PBEsol run on InBiS2 (space group R3m) finished: lowest zone-centre optic mode frequency (negative when imaginary) = 48.25 cm-1, αV/3 (300 K) = 13.20 ppm/K, overall Grueneisen parameter (T = 300 K) = 0.886, isobaric heat capacity at 300 K = 97.48 J/(mol K), entropy at 298.15 K = 177.08 J/(mol K)
PBEsol run on trigonal barium disilicide (BaSi2) finished: lowest zone-centre optic mode frequency (negative when imaginary) = 145.3 cm-1, αV/3 (300 K) = 10.51 ppm/K, CTE perpendicular to c at 300 K = 12.16 ppm/K, linear thermal expansion coefficient parallel to the c axis at 300 K = 7.213 ppm/K, overall Grueneisen parameter (T = 300 K) = 1.143, isobaric heat capacity at 300 K = 69.72 J/(mol K) [experiment: BaSi2 (Pnma): linear thermal expansion coefficient = 8.2 10⁻⁶/K (293 to 923 K), linear thermal expansion coefficient = 8.4 10⁻⁶/K (300 to 1373 K)]
PET-OMAD-S (machine-learned potential) run on ordered In0.4Ga0.2Al0.4As (space group I-4m2) finished: lowest zone-centre optic mode frequency (negative when imaginary) = 44.18 cm-1, αV/3 (300 K) = 3.375 ppm/K, overall Grueneisen parameter (T = 300 K) = 0.399, isobaric heat capacity at 300 K = 46.26 J/(mol K), entropy at 298.15 K = 69.96 J/(mol K)
r2SCAN run on RuRhP (space group F-43m) finished: lowest zone-centre optic mode frequency (negative when imaginary) = 212.8 cm-1, αV/3 (300 K) = 7.524 ppm/K, overall Grueneisen parameter (T = 300 K) = 2.087, isobaric heat capacity at 300 K = 70.02 J/(mol K), entropy at 298.15 K = 83.43 J/(mol K)
PET-OMAD-S (machine-learned potential) run on SrGa2P2 (space group P6_3/mmc) finished: lowest zone-centre optic mode frequency (negative when imaginary) = 50.46 cm-1, αV/3 (300 K) = 14.25 ppm/K, CTE perpendicular to c at 300 K = 9.309 ppm/K, linear thermal expansion coefficient parallel to the c axis at 300 K = 24.14 ppm/K, overall Grueneisen parameter (T = 300 K) = 1.474, isobaric heat capacity at 300 K = 117.05 J/(mol K)
PBEsol run on MgS (magnesium sulfide) (space group P4_2/mnm) finished: lowest zone-centre optic mode frequency (negative when imaginary) = 41.79 cm-1, αV/3 (300 K) = 3.557 ppm/K, overall Grueneisen parameter (T = 300 K) = 0.344, isobaric heat capacity at 300 K = 44.00 J/(mol K), entropy at 298.15 K = 52.68 J/(mol K) [experiment: MgS (Fm-3m): heat capacity = 45.6 J/(mol K) (298 K), standard entropy = 12.03 cal/(mol K) (298 K); MgS (cubic, Fm-3m): linear thermal expansion coefficient = 14.6 10⁻⁶/K]
r2SCAN run on InYAuAg (space group F-43m) finished: lowest zone-centre optic mode frequency (negative when imaginary) = 76.74 cm-1, αV/3 (300 K) = 16.98 ppm/K, overall Grueneisen parameter (T = 300 K) = 2.454, isobaric heat capacity at 300 K = 102.32 J/(mol K), entropy at 298.15 K = 191.52 J/(mol K)
PBEsol run on RbTe (space group Pbam) finished: lowest zone-centre optic mode frequency (negative when imaginary) = 18.14 cm-1, αV/3 (300 K) = 39.64 ppm/K, overall Grueneisen parameter (T = 300 K) = 1.648, isobaric heat capacity at 300 K = 52.20 J/(mol K), entropy at 298.15 K = 107.72 J/(mol K)
PBEsol run on In2Al2PBi3 (space group P-4m2) finished: lowest zone-centre optic mode frequency (negative when imaginary) = 26.41 cm-1, αV/3 (300 K) = 4.871 ppm/K, overall Grueneisen parameter (T = 300 K) = 0.533, isobaric heat capacity at 300 K = 188.32 J/(mol K), entropy at 298.15 K = 325.20 J/(mol K)
r2SCAN run on Nb2Si (space group I4/mcm) finished: lowest zone-centre optic mode frequency (negative when imaginary) = 142.1 cm-1, αV/3 (300 K) = 5.624 ppm/K, overall Grueneisen parameter (T = 300 K) = 1.481, isobaric heat capacity at 300 K = 67.92 J/(mol K), entropy at 298.15 K = 76.92 J/(mol K)
PBEsol run on K2SnNbO6 (space group Fm-3m) finished: lowest zone-centre optic mode frequency (negative when imaginary) = 152.9 cm-1, αV/3 (300 K) = 6.316 ppm/K, overall Grueneisen parameter (T = 300 K) = 1.122, isobaric heat capacity at 300 K = 211.4 J/(mol K), entropy at 298.15 K = 226.9 J/(mol K)
PBEsol run on CaBe2P2 (space group P-3m1) finished: lowest zone-centre optic mode frequency (negative when imaginary) = 141.2 cm-1, αV/3 (300 K) = 9.845 ppm/K, CTE perpendicular to c at 300 K = 9.022 ppm/K, linear thermal expansion coefficient parallel to the c axis at 300 K = 11.49 ppm/K, overall Grueneisen parameter (T = 300 K) = 1.180, isobaric heat capacity at 300 K = 101.75 J/(mol K)
PET-OMAD-S (machine-learned potential) run on In2Al2PAs3 (space group P-4m2) finished: lowest zone-centre optic mode frequency (negative when imaginary) = 54.28 cm-1, αV/3 (300 K) = 3.596 ppm/K, overall Grueneisen parameter (T = 300 K) = 0.444, isobaric heat capacity at 300 K = 182.16 J/(mol K), entropy at 298.15 K = 257.12 J/(mol K)
r2SCAN run on ZrSiC2 (space group P6_3mc) finished: lowest zone-centre optic mode frequency (negative when imaginary) = 48.82 cm-1, αV/3 (300 K) = 3.154 ppm/K, CTE perpendicular to c at 300 K = 5.675 ppm/K, linear thermal expansion coefficient parallel to the c axis at 300 K = -1.888 ppm/K, overall Grueneisen parameter (T = 300 K) = 0.738, isobaric heat capacity at 300 K = 68.40 J/(mol K)
PET-OMAD-S (machine-learned potential) run on RbLiSe (space group P4/nmm) finished: lowest zone-centre optic mode frequency (negative when imaginary) = 68.35 cm-1, αV/3 (300 K) = 28.52 ppm/K, CTE perpendicular to c at 300 K = 35.05 ppm/K, linear thermal expansion coefficient parallel to the c axis at 300 K = 15.46 ppm/K, overall Grueneisen parameter (T = 300 K) = 1.287, isobaric heat capacity at 300 K = 72.48 J/(mol K)
PET-OMAD-S (machine-learned potential) run on RhAsS (space group P213) finished: lowest zone-centre optic mode frequency (negative when imaginary) = 132.6 cm-1, αV/3 (300 K) = 7.062 ppm/K, overall Grueneisen parameter (T = 300 K) = 1.379, isobaric heat capacity at 300 K = 67.02 J/(mol K), entropy at 298.15 K = 74.19 J/(mol K)